Computed values

trigonal ordered Zn$_{0.5}$Hg$_{0.5}$Se$_{0.25}$Te$_{0.75}$ (space group #156), -2.4% biaxial strain in the (10-10) plane by WC → energy relative to the unstrained cell 8.672 meV/atom, mean in-plane stress, positive in tension -1.854 GPa
tetragonal Na$_{2}$Eu$_{2}$Ti$_{3}$O$_{10}$ (space group #139) by r2SCAN → shear modulus 66.4 GPa, Young's modulus 170 GPa, Poisson ratio 0.28, density 5.26 g/cm³, hydrostatic bulk modulus 128 GPa, universal anisotropy index 0.62
SnAsSe$_{3}$, two-dimensional structure by BEEF-vdW → density of states within about 0.2 eV of the Fermi level 0.606 states/eV per atom
orthorhombic CsRbAs (space group #51) by r²SCAN+rVV10 → electrons per atom (filled shells, As 4p) 4.4, band centre from the Fermi level (filled shells, As 4p) -1.32 eV
cubic perovskite lead metagermanate by r2SCAN → bulk over shear modulus 1.61, longitudinal sound speed 6.06 km/s, transverse sound speed 3.53 km/s, mean sound speed 3.92 km/s, Debye temperature 519 K, minimum lattice thermal conductivity 1.4 W/(m K)
amorphous As30Ge20Sn15Te35 by r²SCAN+rVV10 (remark: a learned potential made the glass; this method failed its lab check; its conductivities tend to be low) → Allen-Feldman thermal conductivity at 300 K 0.157 W/(m K), thermal diffusivity at 300 K 0.117 mm²/s
orthorhombic Na$_{2}$MnS$_{2}$ (space group #72) by rMS-RPBEl (remark: not the ground state) → net magnetic moment 1.00 μB/atom
rhombohedral RbCrSe$_{2}$ (space group #160) by r2SCAN → volume 24.9 Å³/atom
monoclinic Y$_{2}$ScIn$_{3}$Se$_{6}$ (space group #12) by r²SCAN with spin–orbit coupling (remark: The undoped crystal's own electrons and holes change the coefficient by 10 μV/K or more up to 10¹⁸ per cm³ at 900 K, and the second set's often at heavier doping and lower temperature too. Those values hang on the gap, and on giving electrons and holes the same relaxation time. r2SCAN usually makes a gap too narrow. HSE06 gives these bands a gap of 0.95 eV) → undoped conductivity over relaxation time (600 K) 0.017 ×10¹⁸ per Ω m s, undoped conductivity over relaxation time (900 K) 0.24 ×10¹⁸ per Ω m s
rhombohedral CaPdSb$_{2}$O$_{6}$ (space group #146) by MN12-L → calculated band gap 1.70 eV
Mg5Ag6Sn (space group Cmmm) by r2SCAN → states at the Fermi level per eV per atom of its element (Ag 4d) 0.023, states at the Fermi level per eV per atom of its element (Sn 5s) 0.073, states at the Fermi level per eV per atom of its element (Sn 5p) 0.26
hexagonal Pt$_{9}$Cu$_{3}$B$_{5}$ (space group #189) by r2SCAN → elastic constant (C11) 304 GPa, elastic constant (C12) 234 GPa, elastic constant (C13) 222 GPa, elastic constant (C33) 274 GPa, elastic constant (C44) 62.4 GPa
SrCuScSe3 (space group P21/m), holes by HSE06 with spin–orbit coupling → highest power factor over relaxation time (300 K) 8.7 ×10¹⁰ W/(m K² s), highest power factor over relaxation time (600 K) 17 ×10¹⁰ W/(m K² s), highest power factor over relaxation time (900 K) 24 ×10¹⁰ W/(m K² s)
FrNa5As2 (space group Immm) by r²SCAN+rVV10 → energy above hull 33 meV/atom, density 3.08 g/cm³, formation energy with spin-orbit coupling -0.488 eV/atom
monoclinic Ba$_{6}$Sr$_{3}$Mg (space group #11) by r2SCAN → elastic constant (C11) 19.7 GPa, elastic constant (C12) 3.0 GPa, elastic constant (C13) 9.0 GPa, elastic constant (C22) 21.7 GPa, elastic constant (C23) 3.1 GPa, elastic constant (C33) 20.1 GPa
triclinic C$_{30}$H$_{22}$ (space group #2) by HSE06 → calculated band gap 3.82 eV
orthorhombic Sc$_{3}$Ge$_{2}$S (space group #71) by r²SCAN with the coupling to phonons → Sommerfeld coefficient γ in r2SCAN, with any correction for spin-orbit coupling 7.54 mJ/(mol K²)
monoclinic Mg$_{7}$Si$_{8}$O$_{22}$(O$_{2}$) (space group #12), p-type carriers by HSE06 with spin–orbit coupling (remark: The holes are so heavy that they may hop rather than move in bands, which the calculation assumes) → Seebeck coefficient at 600 K (doping 1e+18 per cm³) 724 μV/K, Seebeck coefficient at 600 K (doping 1e+19 per cm³) 525 μV/K, Seebeck coefficient at 600 K (doping 1e+20 per cm³) 325 μV/K, Seebeck coefficient at 600 K (doping 1e+21 per cm³) 107 μV/K
rhombohedral magnesium monoxide (space group #166) by r2SCAN → rms displacement at 298 K (Mg, c) 0.065 Å, rms displacement at 298 K (Mg, perpendicular to c) 0.064 Å, rms displacement at 298 K (O, c) 0.064 Å, rms displacement at 298 K (O, perpendicular to c) 0.066 Å
tetragonal RhNiHg$_{2}$ (space group #123), on the lattice of RhNiZn2 by MACE-MPA-0 (machine-learned potential) (remark: without LO-TO splitting) → highest zone-center phonon frequency 325 cm-1
AgMg2AlSe4 (space group I-42m), Ag migration by the vacancy mechanism, charge: 1, path: the easiest that leads in all three directions by r²SCAN+rVV10 on a learned potential's paths → migration barrier in all three directions 1.71 eV
monoclinic RbLiHfSe$_{3}$ (space group #11) by r²SCAN with spin–orbit coupling → valence spin splitting 0.00 meV, valence spin splitting coefficient α 0.00 eV Å, conduction spin splitting 0.00 meV, conduction spin splitting coefficient α 0.00 eV Å
Y2Ni3PdGe4 (space group P-4m2) by r2SCAN → interband ε2 (0.5 eV) 43, interband ε2 (0.75 eV) 33, interband ε2 (1 eV) 26, interband ε2 (1.25 eV) 23, interband ε2 (1.5 eV) 19, interband ε2 (2 eV) 12
BaLa2Sc2O7 (space group P42/mnm), at 300 K by r2SCAN → median free path (heat carriers) 42 nm, median speed (heat carriers) 2.8 km/s, median lifetime (heat carriers) 15 ps